Fe1 Ni3 (P6₃/mmc) by r²SCAN => highest phonon frequency 302 cm-1, mean phonon frequency 212 cm-1, Debye temperature of the mean phonon frequency 406 K, widest phonon gap 0 cm-1, zero point energy 39.4 meV/atom, isochoric specific heat at 298 K 0.393 J/(g K) [measured: Fe1 Ni3 (phase not stated): Debye temperature = 400 K (calorimetric, approximate value, specific heat)]
(CH₆N₃)(BF₄) (R3m) by r2SCAN+rVV10 => highest phonon frequency 3645 cm-1, highest longitudinal phonon frequency at gamma 3645 cm-1, mean phonon frequency 1038 cm-1, Debye temperature of the mean phonon frequency 1991 K, widest phonon gap 1777 cm-1, zero point energy 193.0 meV/atom